First-principles data

## Ti$_{4}$TaAl$_{3}$ (P4/mmm)
r2SCAN results
cell volume: 131.3 Å³
number of atoms in the cell: 8
volume per atom: 16.41 Å³